Computed values

At the DFT (r2SCAN) level, Ta5Ru3 [No. 65] shows a mean atoms-in-molecules (AIM) basin volume for Ta of 14.7 Å³ and a mean atoms-in-molecules (AIM) basin volume for Ru of 18.6 Å³.